{"compound": "tetragonal PtNi5", "space_group": "P4/mmm", "method": "r²SCAN", "magnitude of the Ni spin magnetic moment with spin-orbit coupling [μ_B]": 0.84, "magnitude of the Pt spin magnetic moment with spin-orbit coupling [μ_B]": 0.28, "total spin magnetization with SOC [μB per formula unit]": 4.12}
{"compound": "orthorhombic MoVNbTa", "space_group": "Imm2", "method": "r²SCAN", "magnitude of the V spin magnetic moment with spin-orbit coupling [μ_B]": 0.54, "total spin magnetization with SOC [μB per formula unit]": 0.54}